Crystal  Space group  Functional  Result
FeNi₆Pd  P4/mmm  r2SCAN + SOC  palladium orbital moment m_orb for S ∥ c 0.031 μ_B; orbital moment μL of Pd for spins parallel to the a axis 0.022 μ_B
Sn2GePb2  R-3m  r²SCAN  lowest zone-centre optic mode frequency (negative when imaginary) 15.56 cm-1
Lu₃CmS₆  P2₁/m  r²SCAN  volume 22.4 Å^3/atom
Cr₂Pt₉Sb  P4/mmm  r²SCAN  DOS(EF) 1.00 per eV per atom